First-principles data

## AlCu (R-3m)
rVV10 results
volume of the conventional unit cell (hexagonal axes, Z = 3): 83.10 Å³

## Sn4PtCs (I4/mcm)
DFT-PBE results
unit cell volume: 802.6 Å³
number of formula units Z: 4
volume per atom: 33.44 Å³

## Ga2LiGe (Fm-3m)
DFT (r2SCAN) results
unit cell volume: 282.3 Å³
number of atoms in the cell: 16

## BiCuSCl2 (Cmcm)
rev-vdW-DF2 results
unit cell volume: 433.3 Å³
number of atoms in the cell: 20

## CdMgZn3S2Te3 (Cm)
DFT-PBEsol results
unit cell volume: 522.1 Å³
number of formula units Z: 2
volume per atom: 26.11 Å³

## RuSi2 (Fm-3m)
r²SCAN+rVV10 results
volume of the conventional unit cell: 179.2 Å³
number of atoms in the cell: 12

## GeHf2SnSi2N8 (Pm)
DFT-PBE results
cell volume: 199.2 Å³
number of formula units Z: 1

## Ir2TaZr (Cmcm)
DFT-PBE results
cell volume V: 285.3 Å³
number of formula units Z: 4

## Al3La2Ge (Pmm2)
PBEsol+D3(BJ) results
volume of the conventional unit cell (6 atoms): 137.1 Å³

## TiCu6Ni (Pmm2)
DFT-PBEsol results
conventional cell volume: 94.22 Å³
number of atoms in the cell: 8

## CaCuIn5 (P4/mmm)
PET-OMat-S (machine-learned potential) results
unit cell volume: 172.3 Å³
number of atoms in the cell: 7
volume per atom: 24.61 Å³

## C2V3Mo (P-3m1)
DFT (r2SCAN) results
volume of the conventional unit cell: 134.4 Å³
number of atoms in the cell: 12

## Zr4Hf3SiO16 (P-42m)
hybrid DFT (HSE06) results
cell volume V (24 atoms): 259.9 Å³

## Cu2Ni3Ba (P6/mmm)
DFT-PBEsol results
cell volume (6 atoms): 89.30 Å³

## GaAgRbF5 (Pmmm)
r²SCAN+D4 results
unit-cell volume (8 atoms): 130.2 Å³

## Cs2PtCl3F3 (Fmm2)
PET-MAD-S 1.6 (machine-learned potential) results
volume of the unit cell: 936.4 Å³
number of atoms in the cell: 36

## HfZrSSe2Te (P1)
r²SCAN+D3(BJ) results
unit cell volume (12 atoms): 318.7 Å³

## PbSr3NaB3N6 (R-3m)
DFT (r2SCAN) results
unit cell volume (hexagonal axes, 42 atoms): 644.4 Å³

## tungsten diselenide (P-62c)
optB86b-vdW results
unit cell volume (Z = 14): 902.6 Å³
volume per atom: 21.49 Å³

## HgSeSO7 (P21)
HSE06+D3 results
unit cell volume (20 atoms): 307.0 Å³

## alpha-lanthanum sulfide
DFT (r2SCAN) results
volume of the conventional unit cell: 505.4 Å³
number of atoms in the cell: 20

## Heusler Co2MnGe
DFT (r2SCAN) results
unit cell volume: 183.8 Å³
number of atoms in the cell: 16

## Ga3InN2As2 (Fmm2)
DFT-PBEsol results
conventional cell volume: 559.2 Å³
number of formula units Z: 4

## Gd2Au3Bi3 (Imm2)
DFT (r2SCAN) results
cell volume: 468.3 Å³
number of atoms in the cell: 16
volume per atom: 29.27 Å³

## Sn5Ti4Ga4Zn4SiO30 (Amm2)
r²SCANh results
unit-cell volume: 1137 Å³
number of atoms in the cell: 96

## Al3ScN4 (P-43m)
DFT (r2SCAN) results
conventional cell volume: 91.11 Å³
number of atoms in the cell: 8

## NbSiC2 (P63mc)
DFT-PBE results
unit-cell volume (Z = 2): 99.30 Å³

## tin dioxide (P63/mmc)
PET-OMat-S (machine-learned potential) results
unit cell volume: 353.2 Å³
number of formula units Z: 4

## cubic Pb2MgTeO6
DFT-PBEsol results
volume of the unit cell: 506.8 Å³
number of formula units Z: 4
volume per atom: 12.67 Å³

## CrNiCsI6 (F-43m)
r²SCAN+rVV10 results
unit cell volume: 1362 Å³
number of formula units Z: 4
volume per atom: 37.82 Å³

## In2AgSr (R3m)
DFT (r2SCAN) results
volume of the conventional unit cell (hexagonal axes): 344.3 Å³
number of atoms in the cell: 12

## Ga3AlO4F4 (P-6m2)
hybrid DFT (HSE06) results
conventional cell volume: 136.2 Å³
number of formula units Z: 1